Compound  Space group  Theory  Result
Cd5PbS2Se4  Cm, monoclinic  DFT (r2SCAN)  volume of the unit cell (Z = 2) 698.8 Å³; volume per atom 29.12 Å³
zinc blende aluminum monophosphide  F-43m, cubic  PET-OMat-S (machine-learned potential)  volume of the unit cell (Z = 4) 167.1 Å³
Pb4SSe2Te  P-4m2, tetragonal  PET-OMat-S (machine-learned potential)  volume of the unit cell 332.4 Å³; number of formula units Z 1
ordered RaBe2As1.5P0.5  Amm2, orthorhombic  PET-MAD-S 1.6 (machine-learned potential)  volume of the unit cell (20 atoms) 410.9 Å³; volume per atom 20.54 Å³
AlRuSc2  Fm-3m, cubic  DFT (r2SCAN)  volume of the unit cell 283.1 Å³; number of atoms in the cell 16; volume per atom 17.69 Å³
ZnCoSc  Imma, orthorhombic  DFT (r2SCAN)  volume of the unit cell (12 atoms) 180.8 Å³; volume per atom 15.07 Å³
Ga3Co2  P-3m1, trigonal  DFT (PBEsol)  volume of the unit cell 66.36 Å³; number of atoms in the cell 5
Hf2InC MAX phase  P63/mmc  revPBE  volume of the unit cell (Z = 2) 144.9 Å³
WVP2  Pmc21, orthorhombic  DFT (r2SCAN)  volume of the unit cell 111.5 Å³; number of atoms in the cell 8; volume per atom 13.94 Å³
Cs3N3Te  Cm, monoclinic  DFT (r2SCAN)  volume of the unit cell 553.0 Å³; number of atoms in the cell 14
CoAg2Al5  P-3m1  PET-OMat-S (machine-learned potential)  volume of the unit cell (8 atoms) 125.0 Å³; volume per atom 15.63 Å³
ZnGePAs  R3m, rhombohedral  HISS  volume of the unit cell (hexagonal axes) 254.8 Å³; number of formula units Z 3
AgCuBrI  R3m, rhombohedral  MACE-MPA-0 (machine-learned potential)  volume of the unit cell (hexagonal axes) 355.2 Å³; number of formula units Z 3
Co2Ir3  R-3m, rhombohedral  DFT (PBEsol)  volume of the unit cell (hexagonal axes, 15 atoms) 191.7 Å³; volume per atom 12.78 Å³
GaB3N3P  Cm, monoclinic  vdW-DF-C09  volume of the unit cell 177.7 Å³; number of atoms in the cell 16
Cd2GeTe4  I-4  r2SCAN+rVV10  volume of the unit cell 459.3 Å³; number of atoms in the cell 14